According to r2SCAN meta-GGA, AgSe2 (Pnnm, No. 58) has a resistivity at 300 K (a) of 29 μΩ cm, a resistivity at 300 K (b) of 40 μΩ cm and a resistivity at 300 K (c) of 38 μΩ cm.
At the GGA-PBEsol level, Sc5Ge4 (Pnma, No. 62) shows a resistivity at 300 K (a) of 160 μΩ cm, a resistivity at 300 K (b) of 370 μΩ cm and a resistivity at 300 K (c) of 100 μΩ cm.